Computed values

Formula  Symmetry  Functional  Remark  Result
Ni1 Pt1 Zn3  C2/c, monoclinic  r²SCAN  -  energy above hull 34 meV/atom; cohesive energy 3.32 eV/atom; states at Fermi level 0.28 per eV per atom; unenhanced Sommerfeld coefficient 3.25 mJ/(mol K²); density 11.38 g/cm³; formation energy with spin-orbit coupling -0.364 eV/atom
Ag2 In2 Se3 Te1  C2, monoclinic  r2SCAN+rVV10  -  vibrational entropy (50 K) 80.8 J/(mol K); vibrational entropy (100 K) 168.0 J/(mol K); vibrational entropy (200 K) 286.4 J/(mol K); vibrational entropy (298 K) 362.4 J/(mol K); vibrational entropy (600 K) 499.2 J/(mol K); vibrational entropy (1000 K) 600.8 J/(mol K)
Ba1 Pb2 Rh3  P6/mmm, hexagonal  PBEsol+DMFT  -  electronic heat capacity coefficient γ 6.354 mJ/(mol K²)
Al4 Au4 La1  P42/nmc, tetragonal  r²SCAN  -  energy above hull 52 meV/atom; cohesive energy 4.18 eV/atom; states at Fermi level 0.38 per eV per atom; unenhanced Sommerfeld coefficient 8.01 mJ/(mol K²); density 9.86 g/cm³; formation energy with spin-orbit coupling -0.649 eV/atom
Ir1 Pd1 S4 V1  Imma, orthorhombic  r²SCAN  -  energy above hull 95 meV/atom; cohesive energy 4.63 eV/atom; states at Fermi level 0.53 per eV per atom; unenhanced Sommerfeld coefficient 8.68 mJ/(mol K²); density 6.46 g/cm³; formation energy with spin-orbit coupling -0.668 eV/atom
Zr3C2N  I4/mmm  PET-OMAD-S (machine-learned potential)  -  lowest optical phonon at the zone centre (negative if imaginary) 175.6 cm⁻¹; mean linear thermal expansion coefficient at 300 K 5.839 10⁻⁶/K; mean Grüneisen parameter at 300 K 1.548; heat capacity at constant pressure at 300 K 114.96 J/(mol K); entropy at 298.15 K 106.08 J/(mol K)
F8 Na3 Pu2  Cmmm, orthorhombic  r2SCAN+U  -  energy above hull 72 meV/atom; states at Fermi level 0.41 per eV per atom; unenhanced Sommerfeld coefficient 12.7 mJ/(mol K²); density 6.47 g/cm³; states at Fermi level with spin-orbit coupling 0.38 per eV per atom
N1 O1 Zr6  R32, rhombohedral  r²SCAN  -  energy above hull 6 meV/atom; cohesive energy 6.50 eV/atom; states at Fermi level 0.72 per eV per atom; unenhanced Sommerfeld coefficient 13.60 mJ/(mol K²); density 6.61 g/cm³
C2 Hf1 Zr1  P4/mmm, tetragonal  r²SCAN  -  energy above hull 5 meV/atom; cohesive energy 7.86 eV/atom; states at Fermi level 0.12 per eV per atom; unenhanced Sommerfeld coefficient 1.12 mJ/(mol K²); density 9.54 g/cm³; formation energy with spin-orbit coupling -1.040 eV/atom
Ge1 Si2 Sn1  P-4m2, tetragonal  PET-OMAD-S (machine-learned potential)  -  lowest optical phonon at the zone centre (negative if imaginary) 77.24 cm⁻¹; mean linear thermal expansion coefficient at 300 K 3.740 10⁻⁶/K; thermal expansion coefficient across the c axis at 300 K 1.942 10⁻⁶/K; thermal expansion coefficient along the c axis at 300 K 7.336 10⁻⁶/K; mean Grüneisen parameter at 300 K 0.480; heat capacity at constant pressure at 300 K 88.52 J/(mol K)
Al1 Ga1 O5 Ti1  Amm2, orthorhombic  a learned potential, harmonic, on a structure that the potential relaxed and DFT didn't  -  ratio of the lowest phonon gap's upper edge to its lower (1 if there is no gap) by a learned potential 1.02; zero-point energy by a learned potential 79.7 meV per atom; vibrational entropy at 298 K by a learned potential 119.2 J/(mol K)
a-B25Nb22Zr53  -  r²SCAN  a learned potential made the glass  vibrational entropy at 300 K 3.62 k_B per atom; zero-point energy 43.3 meV/atom
Nb5 Rh6 Ti1  Immm, orthorhombic  r²SCAN  -  energy above hull 0.0 meV/atom; cohesive energy 6.33 eV/atom; states at Fermi level 0.69 per eV per atom; unenhanced Sommerfeld coefficient 19.7 mJ/(mol K²); density 10.05 g/cm³
Mg1 Te2 Y1  Amm2, orthorhombic  r2SCAN+rVV10  -  energy above hull 66 meV/atom; cohesive energy 4.05 eV/atom; states at Fermi level 0.15 per eV per atom; unenhanced Sommerfeld coefficient 1.36 mJ/(mol K²); density 5.35 g/cm³; formation energy with spin-orbit coupling -1.252 eV/atom
S8 Sc1 Sr3 Y3  R-3m, rhombohedral  r²SCAN  -  energy above hull 34 meV/atom; cohesive energy 5.39 eV/atom; states at Fermi level 0.27 per eV per atom; unenhanced Sommerfeld coefficient 9.6 mJ/(mol K²); density 3.72 g/cm³
Cu2HgSnTe2S2  C2  r2SCAN+rVV10  -  vibrational entropy (50 K) 60.8 J/(mol K); vibrational entropy (100 K) 138.4 J/(mol K); vibrational entropy (200 K) 249.6 J/(mol K); vibrational entropy (298 K) 323.2 J/(mol K); vibrational entropy (600 K) 459.2 J/(mol K); vibrational entropy (1000 K) 560.0 J/(mol K)